1. lithium strontium boride (Li2SrB13) (Cmmm, no. 65): r2SCAN unit cell volume (Z = 4) 601.0 Å³, volume per atom 9.390 Å³
2. HfGeO4 (hafnium germanate) (P4/mmm, no. 123): MACE-MPA-0 (machine-learned potential) unit cell volume (Z = 1) 61.15 Å³
3. barium magnesium germanide (Ba3MgGe2) (Pn-3m, no. 224): PBEsol volume of the conventional unit cell 446.9 Å³, number of atoms in the cell 12
4. trigonal Te (P3121): PBEsol unit cell volume 95.12 Å³, number of atoms in the cell 3
5. BaRu2O6 (Fm-3m): r2SCAN+rVV10 unit cell volume 463.0 Å³, number of atoms in the cell 36
6. iron iridium oxide (FeIr3O6) (R3, no. 146): r2SCAN+U unit cell volume (hexagonal axes) 325.2 Å³, number of formula units Z 3
7. magnesium zinc lead arsenide (MgZnPb2As4) (I-4, no. 82): PET-OMat-S (machine-learned potential) unit cell volume 463.1 Å³, number of formula units Z 2, volume per atom 28.94 Å³
8. magnesium lead aluminum oxide (MgPbAl4O8) (F-43m, no. 216): PBEsol unit cell volume (56 atoms) 600.9 Å³, volume per atom 10.73 Å³